Calculated properties

Rh$_9$IrZn$_2$ (No. 123) | DFT-r2SCAN | reflectance at 450 nm: 71 % | reflectance at 550 nm: 76 % | reflectance at 633 nm: 78 % | reflectance at 650 nm: 79 %